Simulation summary

vanadium(IV) oxide(R)
functional: BLYP
total spin moment: 1.00 μB per formula unit

LiCoSiO$_{4}$ (space group Imma, orthorhombic)
functional: r2SCAN meta-GGA
total spin moment: 0.00 μB per formula unit